compound & symmetry & functional & mean atomic volume [Å³ per atom] \\
\hline
GaAlP2 & P3m1 & r2SCAN & 20.4 \\